DFT results

tantalum vanadium carbide (TaV$_2$C) (space group #63) by r2SCAN with the coupling to phonons -> Sommerfeld coefficient γ in r2SCAN 4.22 mJ/(mol K²)
Zr3NiRuRhIn3 (space group P-6) by r2SCAN with the coupling to phonons -> Sommerfeld coefficient γ in r2SCAN 33.51 mJ/(mol K²)
Cu8Ga (space group I4/mmm) by r2SCAN with the coupling to phonons -> Sommerfeld coefficient γ in r2SCAN 7.33 mJ/(mol K²)